Calculated properties

1. thallium trifluoride (R-3c): r2SCAN+rVV10 volume of the unit cell (hexagonal axes) 360.0 Å³, number of formula units Z 6
2. KLi2VO4 (I-42m): SevenNet-l3i5 (machine-learned potential) cell volume 211.3 Å³, number of formula units Z 2, volume per atom 13.20 Å³
3. Ti5Cu (Cmmm): optB88-vdW unit cell volume 194.9 Å³, number of atoms in the cell 12, volume per atom 16.24 Å³
4. Zr2S3 (C2/m): SevenNet-0 (machine-learned potential) unit cell volume 413.0 Å³, number of atoms in the cell 20
5. NaGeSiH (P3m1): r2SCAN volume of the unit cell 71.12 Å³, number of formula units Z 1, volume per atom 17.78 Å³
6. Sr3Mg4Sn4 intermetallic (Immm): r2SCAN volume of the unit cell (Z = 2) 624.6 Å³, volume per atom 28.39 Å³
7. Be2Ge2P3Sb (C2): PBEsol cell volume V 303.4 Å³, number of formula units Z 2
8. Gd3CuO6 (C2/m): r2SCAN unit-cell volume 285.0 Å³, number of atoms in the cell 20, volume per atom 14.25 Å³
9. Cu3Cr2F17 (copper chromium fluoride) (C2/m): r2SCAN+U+rVV10 unit cell volume (Z = 2) 505.6 Å³, volume per atom 11.49 Å³
10. CsAuZnSe2 (Cmme): r2SCAN unit cell volume 585.7 Å³, number of formula units Z 4
11. mercuric telluride (I-4m2): PBEsol volume of the unit cell 106.3 Å³, number of formula units Z 2
12. TiNbGe2Si2 (F222): r2SCAN conventional cell volume (Z = 4) 363.4 Å³
13. RbZn4As3 (rubidium zinc arsenide) (P4/mmm): r2SCAN volume of the unit cell 179.4 Å³, number of atoms in the cell 8
14. silver aluminum disulfide (P3m1): MACE-MPA-0 (machine-learned potential) volume of the conventional unit cell (Z = 1) 75.35 Å³
15. SnGe2O6 (C222): rigid-ion Morse (force field) volume of the conventional unit cell (18 atoms) 345.7 Å³
16. beryllium carbonate (Ama2): HSE06 conventional cell volume 207.2 Å³, number of formula units Z 4
17. AgSb2AlS5 (P3m1): LDA cell volume 177.3 Å³, number of atoms in the cell 9, volume per atom 19.70 Å³
18. SrCoSb2S5 (P212121): r2SCAN+rVV10 cell volume V 810.4 Å³, number of atoms in the cell 36
19. Mg2ScPd3 (P4/mmm): vdW-DF-C09 conventional cell volume 97.78 Å³, number of atoms in the cell 6, volume per atom 16.30 Å³
20. MgZnGa4O8 (magnesium zinc gallium oxide) (R3m): PET-MAD-S 1.6 (machine-learned potential) volume of the unit cell (hexagonal axes) 429.9 Å³, number of formula units Z 3, volume per atom 10.24 Å³
21. LaZn3Ga intermetallic (I4mm): SCAN+rVV10 cell volume V (10 atoms) 188.8 Å³
22. BaSc(PO4)2 (P-3m1): r2SCAN unit cell volume 179.2 Å³, number of formula units Z 1
23. ZrMoTe4 (zirconium molybdenum telluride) (Pmmn): BEEF-vdW cell volume V 348.7 Å³, number of formula units Z 2
24. Ti6O (titanium oxide) (Cmmm): SevenNet-l3i5 (machine-learned potential) cell volume (14 atoms) 216.0 Å³